## rhombohedral La3MoO6 in #148
r2SCAN+U, with HSE06's ε∞ results
highest optical phonon frequency for q → 0 including the nonanalytic term: 586 cm^-1